Simulation summary

TiHfO4 (I41/amd) | r²SCAN+U | net magnetic moment μ: 0.00 μB/atom
VInO4-I | r²SCAN | most intense Raman peak: 958 cm^-1 | percent of the area under the Raman spectrum due to the strongest band: 13 | scattering efficiency of the strongest Raman line: 100 ×10⁻⁹ per cm per sr | total Raman scattering efficiency: 800 ×10⁻⁹ per cm per sr | mean ε_∞: 3.85
VPbCa2Cl8 (P2/m) | r²SCAN+U+rVV10 shifted to the HSE06 gap | 589 nm refractive index along an indicatrix axis inclined at 38° to a: 1.83 | refractive index at 589 nm at 38° to the c axis: 1.85 | refractive index for 589 nm light polarised parallel to the b-axis: 1.89
Ca2RhPdN (P4/mmm) | r²SCAN | ħω_p (intraband, unscreened): 4.40 eV | minimum unscreened ħω_p over polarizations: 2.75 eV | lowest plasmon energy: 8.89 eV | quasi-static Q_LSPR (−ε_1/ε_2) at 633 nm: 0.67 | solar-weighted absorptance of an optically thick sample: 38 % | visible light transmission (VLT) through a 10 nm film: 40 %